When AuCaPdSn [#216] is calculated with r2SCAN, the energy of formation is -0.62 eV per atom.
We ran r2SCAN+D4 on AlGaS6Zn3 [#160] and found that its energy of formation is -0.99 eV per atom.
We ran r2SCAN on Au2In5Sc4 [#10] and found that its energy of formation is -0.62 eV per atom.
We ran r2SCAN on SrAg2Al10 [Fmmm] and found that its energy of formation is -0.08 eV per atom.
When YFeNiGe2 [I-4m2] is calculated with r2SCAN, the energy of formation is -0.57 eV per atom.
We ran r2SCAN on Cd4LaY [F-43m] and found that its energy of formation is -0.35 eV per atom.
We ran r2SCAN+U on BaMo2O14P3 [#9] and found that its energy of formation is -2.46 eV per atom.
We ran rMS-RPBEl on Al3Ni5 [#65] (remark: doubtful: it includes the strain energy of another functional's geometry) and found that its energy of formation is -0.59 eV per atom.
When CsKRbSb [#216] is calculated with r2SCAN+rVV10, the energy of formation is -0.58 eV per atom.
When CsO2Sc [#122] is calculated with r2SCAN, the energy of formation is -2.92 eV per atom.
We ran r2SCAN+U on Ba4FeNbO8 [#65] and found that its energy of formation is -2.94 eV per atom.
When Ge10Li8Pr7 [#65] is calculated with r2SCAN, the energy of formation is -0.77 eV per atom.
We ran r2SCAN on MoTi [#74] and found that its energy of formation is -0.12 eV per atom.
When B4Ca2Co3Ir2 [#69] is calculated with r2SCAN, the energy of formation is -0.42 eV per atom.
We ran PET-OMat-S (machine-learned potential) on Au3CrPd4 [#139] and found that its energy of formation is -0.10 eV per atom.
When FeIrSi2Y [#119] is calculated with N12 (remark: doubtful: it includes the strain energy of another functional's geometry), the energy of formation is -1.08 eV per atom.
When C6FeFr2MnN6 [#225] is calculated with r2SCAN, the energy of formation is -0.27 eV per atom.
We ran r2SCAN+rVV10 on NbSn3Te5 [#2] and found that its energy of formation is -0.34 eV per atom.
When C17H12N2O3 [#9] is calculated with r2SCAN+rVV10, the energy of formation is -0.18 eV per atom.
When TaO(AsO4) [Pnma] is calculated with r2SCAN, the energy of formation is -2.22 eV per atom.
When ReTiW [#63] is calculated with r2SCAN, the energy of formation is -0.36 eV per atom.
When Ba2Au6Tl5Pb [Pm] is calculated with r2SCAN, the energy of formation is -0.39 eV per atom.
When KGaAl2SnP4 [P63mc] is calculated with r2SCAN+rVV10, the energy of formation is -0.57 eV per atom.
When aluminium monoselenide [#225] is calculated with r2SCAN+SOC (remark: doubtful: it includes the strain energy of another functional's geometry), the energy of formation is -0.43 eV per atom.
We ran PBEsol on Ti5Rh4Co [P4/mmm] and found that its energy of formation is -0.68 eV per atom.
We ran r2SCAN on Hf3Zr3RhSb2 [P-62m] and found that its energy of formation is -0.73 eV per atom.
We ran r2SCAN+U on Co2K6O5 [#136] and found that its energy of formation is -1.36 eV per atom.
When Mo2W5 [#166] is calculated with HSE06, the energy of formation is 0.00 eV per atom.
When Gd3O6Sc [#148] is calculated with r2SCAN, the energy of formation is -3.76 eV per atom.
When CuNaS [#216] is calculated with PBEsol+D3(BJ), the energy of formation is -0.48 eV per atom.
When Hf6N5 [#12] is calculated with r2SCAN+rVV10, the energy of formation is -1.82 eV per atom.
We ran PBEsol on C3GaNSn3 [#6] and found that its energy of formation is 0.50 eV per atom.